Calculated properties

compound & space group & functional & remark & result \\
\hline
SrTiPt & P4/nmm & LDA & - & cell volume (6 atoms) 139.3 Å³ \\
rhombohedral InPd₅ & R32 & r2SCAN & - & cell volume V (hexagonal axes) 281.3 Å³; number of formula units Z 3 \\
BaLa2Se3 & P-3m1 & r²SCAN+rVV10 & - & unit cell volume (Z = 1) 181.7 Å³ \\
Sn4PbTe5 & I4/mmm & r2SCAN & - & volume of the conventional unit cell (Z = 2) 656.8 Å³ \\
triclinic C₈H₁₆N₂O₈S₂ & P1̄ & HSE06+D3 & - & cell volume (Z = 1) 326.0 Å³; volume per atom 9.056 Å³ \\
TlVW2O8 & Imma & PBE+U & - & volume of the conventional unit cell (48 atoms) 621.1 Å³ \\
hexagonal CdTe & - & PBEsol & - & conventional cell volume 136.9 Å³; number of atoms in the cell 4 \\
NbNiZn & P63/mmc & r2SCAN & - & unit cell volume 82.14 Å³; number of atoms in the cell 6; volume per atom 13.69 Å³ \\
Ca4Ti3O10 & I4/mmm & HSE06 & - & unit cell volume (34 atoms) 400.6 Å³ \\
defect chalcopyrite Ga₂HgSe₄ & I4̄ & PET-OMat-S (machine-learned potential) & - & conventional cell volume 381.1 Å³; number of atoms in the cell 14 \\
orthorhombic ReBiO₄ & Cmcm & r2SCAN & - & unit-cell volume 318.7 Å³; number of atoms in the cell 24; volume per atom 13.28 Å³ \\
Hf4PtCu & P4/mmm & HSE06 & - & unit-cell volume (Z = 1) 115.6 Å³ \\
orthorhombic Al₅Au₄Ca₂ & Fmmm & r2SCAN & - & unit-cell volume (Z = 4) 875.6 Å³; volume per atom 19.90 Å³ \\
monoclinic PtSnS₃Te & Cm & rVV10 & doubtful: it relaxed to a cell whose proportions differ from the given one's by over 8% & unit cell volume 277.9 Å³; number of formula units Z 2 \\
cubic Ba₄Cu₃O₁₀S & I4̄3m & r²SCAN+U & - & volume of the conventional unit cell 533.5 Å³; number of atoms in the cell 36 \\
rhombohedral Zr₅AsPTe₄ & R3m & PBE+D3(BJ) & - & conventional cell volume (hexagonal axes) 759.1 Å³; number of atoms in the cell 33 \\
monoclinic Bi₄Te₃S₃ & Cm & rev-vdW-DF2 & - & unit-cell volume 610.6 Å³; number of formula units Z 2; volume per atom 30.53 Å³ \\
rhombohedral RuSr₃S₆ & R3̄c & r2SCAN & - & unit-cell volume (hexagonal axes) 1354 Å³; number of atoms in the cell 60 \\
rhombohedral MnCoF₆ & R3̄ & PBE+U & - & conventional cell volume (hexagonal axes) 310.8 Å³; number of formula units Z 3 \\
perovskite-type NbRbO₃ & Amm2 & MACE-MPA-0 (machine-learned potential) & - & cell volume (10 atoms) 145.9 Å³; volume per atom 14.59 Å³ \\
wurtzite AlSb & - & PBEsol & - & cell volume (4 atoms) 117.3 Å³ \\
hexagonal AuB₃ & P6̄m2 & HSE06 & - & volume of the conventional unit cell (Z = 1) 37.37 Å³; volume per atom 9.343 Å³ \\
tetragonal NiK₂Br₅ & I4mm & MS1 & - & conventional cell volume (Z = 2) 539.8 Å³ \\
monoclinic MnP₂O₇ & P2₁/c & r²SCAN+U & - & unit-cell volume (Z = 4) 458.8 Å³ \\
tetragonal Mg₂SiO₄ & I4̄2d & PBEsol & - & conventional cell volume (28 atoms) 307.7 Å³; volume per atom 10.99 Å³ \\
tetragonal Sn₅RhCa & P4/mmm & r2SCAN & - & unit cell volume 170.0 Å³; number of atoms in the cell 7 \\
orthorhombic AuY₂Ca & Cmcm & r2SCAN & - & volume of the unit cell (Z = 4) 480.8 Å³; volume per atom 30.05 Å³ \\
trigonal MgSb₄Te₇ & P3̄m1 & HSE06+D3 & - & volume of the conventional unit cell 354.1 Å³; number of atoms in the cell 12 \\
orthorhombic Ga₃SbP₂ & Imm2 & HSE06 & - & unit-cell volume (Z = 2) 275.0 Å³ \\
rhombohedral CuHFCl & R3m & r²SCAN+D3(BJ)-ATM & - & conventional cell volume (hexagonal axes) 202.8 Å³; number of formula units Z 3; volume per atom 16.90 Å³ \\
rhombohedral TlGeI₃ & R3m & optB86b-vdW & - & cell volume (hexagonal axes, Z = 3) 618.0 Å³ \\
rhombohedral Mn₂RbKO₃ & R3̄m & CHGNet 0.3.0 (machine-learned potential) & not the ground state & volume of the unit cell (hexagonal axes, Z = 3) 564.1 Å³; volume per atom 26.86 Å³ \\